Simulation summary

[PBEsol] MgAl (R-3m): elastic tensor component C33 = 97.66 GPa, elastic tensor component C44 = 24.60 GPa, νH = 0.308, vL (polycrystal) = 6.286 km s⁻¹, transverse elastic wave velocity in the polycrystal = 3.309 km s⁻¹, ΘD (elastic) = 412.0 K
[PBEsol] InGaN2 (P3m1), ε_biax = -2% in the (0001) plane: elastic tensor component C33 = 348.8 GPa, elastic tensor component C44 = 56.20 GPa, strain-induced change in total energy = 11.28 meV/atom, average in-plane stress (σxx + σyy)/2 (tensile > 0) = -6.463 GPa, νH = 0.318, vL (polycrystal) = 6.298 km s⁻¹